With DFT (r2SCAN), we obtain for Sr2Mg3Cd [R-3m] a resistivity times mean free path along worst axis of 15.3 ×10⁻¹⁶ Ω m². Calculations on Sr2CoSi2O7 [P-421m] with hybrid DFT (HSE06) yield a calculated least direct gap of 4.54 eV.